Calculated properties

formula & symmetry & theory & remark & result \\
\hline
rhombohedral ordered Zr$_{0.75}$Ti$_{0.25}$S$_{2}$ & R$\bar{3}$m & HSE06 with spin–orbit coupling & - & ratio of electrical conductivity to relaxation time at 900 K without doping 0.0047 ×10¹⁸ per Ω m s \\
Ag7Cu & R-3m & PET-OMat-S (machine-learned potential) & - & shear modulus (VRH average) 22.11 GPa; Hill-averaged Young's modulus 61.32 GPa; elastic stiffness constant C$_{11}$ 130.5 GPa; elastic stiffness constant C$_{12}$ 75.20 GPa; elastic stiffness constant C$_{13}$ 65.58 GPa; elastic stiffness constant C$_{33}$ 137.1 GPa \\
glassy 61.4ZrO$_{2}$·13.6Ta$_{2}$O$_{5}$·25TiO$_{2}$ & - & r2SCAN+rVV10 & a learned potential made the glass & harmonic phonon specific heat at 100 K 0.165 kJ/(kg K); harmonic phonon specific heat at 150 K 0.256 kJ/(kg K); harmonic phonon specific heat at 200 K 0.328 kJ/(kg K); harmonic phonon specific heat at 250 K 0.381 kJ/(kg K); harmonic phonon specific heat at 300 K 0.421 kJ/(kg K); harmonic phonon specific heat at 400 K 0.471 kJ/(kg K) \\
rhombohedral Ac$_{3}$BiSn$_{4}$O$_{14}$ & R$\bar{3}$m & HSE06 & - & theoretical VBM–CBM gap 4.10 eV \\